With SevenNet-l3i5+D3(BJ) (machine-learned potential), we obtain for YInO3 [#155] a unit cell volume (hexagonal axes) of 416.4 Å³, a number of formula units Z of 6 and a volume per atom of 13.88 Å³.
With PET-OMAD-S (machine-learned potential), we obtain for Au2GaSb [R-3m] (remark: doubtful: it relaxed to a cell whose proportions differ from the given one's by over 8%) a unit cell volume (hexagonal axes) of 240.2 Å³ and a number of formula units Z of 3.
Calculations on CuIn3 [#221] with DFT-PBEsol yield a unit cell volume of 84.01 Å³ and a number of atoms in the cell of 4.
With hybrid DFT (HSE06), we obtain for FeCuN [#129] a unit cell volume (Z = 2) of 65.13 Å³ and a volume per atom of 10.85 Å³.
Calculations on Ti2CS MAX phase with revTPSS yield a unit cell volume of 98.96 Å³, a number of atoms in the cell of 8 and a volume per atom of 12.37 Å³.
Calculations on CsSc3Te4 [#164] with DFT (r2SCAN) yield a unit cell volume of 248.5 Å³ and a number of formula units Z of 1.
Calculations on BaMnGa3 [Pm-3m] with DFT (r2SCAN) yield a unit cell volume (5 atoms) of 112.0 Å³.
Calculations on RbVBr3 [#194] with r2SCAN+U yield a unit cell volume (10 atoms) of 308.6 Å³.
With r2SCAN+rVV10, we obtain for NaMgSb [#129] a unit cell volume of 162.3 Å³ and a number of formula units Z of 2.
Calculations on TiV2Cr [#225] with hybrid DFT (HSE06) yield a unit cell volume (Z = 4) of 212.2 Å³.
With DFT (r2SCAN), we obtain for In2Al2PSb3 [P3m1] a unit cell volume of 238.2 Å³ and a number of formula units Z of 1.
Calculations on Cu2Al3 [#164] with EAM (force field) yield a unit cell volume of 79.78 Å³, a number of formula units Z of 1 and a volume per atom of 15.96 Å³.
Calculations on Ti2Ta3 [#12] with DFT-PBEsol yield a unit cell volume (Z = 2) of 172.0 Å³.
With DFT (r2SCAN), we obtain for B2 LuHg a unit cell volume of 47.36 Å³ and a number of formula units Z of 1.
Calculations on HgZn3S2Se2 [#156] with Stillinger-Weber (force field) yield a unit cell volume of 180.5 Å³ and a number of formula units Z of 1.
Calculations on Cr3(PO4)2 [#5] with r2SCAN+U yield a unit cell volume of 295.9 Å³ and a number of formula units Z of 2.
With DFT (r2SCAN), we obtain for HgGa4As4Se [#160] a unit cell volume (hexagonal axes, Z = 3) of 716.0 Å³.
With hybrid DFT (HSE06), we obtain for CaLiAs [#187] a unit cell volume of 64.38 Å³, a number of formula units Z of 1 and a volume per atom of 21.46 Å³.
With DFT (r2SCAN), we obtain for palmierite-type Ba3Nb2O8 [R-3m] a unit cell volume (hexagonal axes) of 679.8 Å³ and a number of formula units Z of 3.
With vdW-DF2, we obtain for Y4ZrCu [#123] a unit cell volume (6 atoms) of 169.7 Å³.
Calculations on HfVN2 [#174] with vdW-DF2 yield a unit cell volume (12 atoms) of 132.5 Å³ and a volume per atom of 11.04 Å³.
Calculations on ScTaRu2Si2 [#31] with DFT-PBE yield a unit cell volume of 184.5 Å³ and a number of atoms in the cell of 12.
Calculations on Hg2PBr [#160] with PBE+D4 yield a unit cell volume (hexagonal axes) of 360.8 Å³ and a number of formula units Z of 3.
With DFT (r2SCAN), we obtain for Nd3Tl5 [#63] a unit cell volume (32 atoms) of 911.4 Å³.
With DFT (r2SCAN), we obtain for Cs2Rb2AgAu3S2Se2 [#1] a unit cell volume of 447.9 Å³ and a number of atoms in the cell of 12.
Calculations on La4MgGa2 [#166] with DFT (r2SCAN) yield a unit cell volume (hexagonal axes, 21 atoms) of 627.7 Å³.
Calculations on Ti2GeSi [C222] with DFT-PBEsol yield a unit cell volume of 128.1 Å³ and a number of formula units Z of 2.
With RPBE, we obtain for Ag2ClI [#166] a unit cell volume (hexagonal axes) of 332.1 Å³, a number of atoms in the cell of 12 and a volume per atom of 27.67 Å³.
Calculations on La4SbO4I [#65] with r2SCAN+D4 yield a unit cell volume (Z = 2) of 451.2 Å³.
Calculations on defect chalcopyrite HgGa2Se4 [I-4] with hybrid DFT (HSE06) yield a unit cell volume (Z = 2) of 368.3 Å³.
With DFT (LDA), we obtain for Ca2OTe [#122] a unit cell volume (Z = 4) of 363.3 Å³.
With DFT (r2SCAN), we obtain for Zr5AsP3 [#8] a unit cell volume (18 atoms) of 363.4 Å³.